Computed values

Calculations on HfS2 in R-3m, no. 166 with r²SCAN+SOC (remark: The undoped crystal's own electrons and holes change the coefficient by 10 μV/K or more up to 10¹⁸ per cm³ at 900 K, and the second set's often at heavier doping and lower temperature too. Those values hang on the gap, and on giving electrons and holes the same relaxation time. r2SCAN usually makes a gap too narrow. HSE06 gives these bands a gap of 1.75 eV) yield a undoped carriers of each sign (600 K) of 9.5e+14 per cm³ and a undoped carriers of each sign (900 K) of 1e+17 per cm³. With r²SCAN+SOC, we obtain for skutterudite CoAs3 in Im-3 (remark: The undoped crystal's own electrons and holes change the coefficient by 10 μV/K or more up to 10¹⁹ per cm³ at 600 K and up to 10¹⁹ at 900 K, and the second set's often at heavier doping and lower temperature too. Those values hang on the gap, and on giving electrons and holes the same relaxation time. r2SCAN usually makes a gap too narrow. HSE06 gives these bands a gap of 0.58 eV) a undoped carriers of each sign (300 K) of 2.4e+17 per cm³, a undoped carriers of each sign (600 K) of 4.4e+18 per cm³ and a undoped carriers of each sign (900 K) of 1.6e+19 per cm³. With HSE06+SOC, we obtain for Cu2CdGeSe3S in Cm a undoped carriers of each sign (600 K) of 1.1e+15 per cm³ and a undoped carriers of each sign (900 K) of 6e+16 per cm³. With r²SCAN+SOC, we obtain for IrAuSe2 in R-3m, no. 166 (remark: The undoped crystal's own electrons and holes change the coefficient by 10 μV/K or more up to 10¹⁸ per cm³ at 600 K and up to 10¹⁹ at 900 K, and the second set's often at heavier doping and lower temperature too. Those values, of which some even have their sign reversed, hang on the gap, and on giving electrons and holes the same relaxation time. r2SCAN usually makes a gap too narrow. HSE06 gives these bands a gap of 1.40 eV) a undoped carriers of each sign (600 K) of 9.7e+16 per cm³ and a undoped carriers of each sign (900 K) of 2.2e+18 per cm³.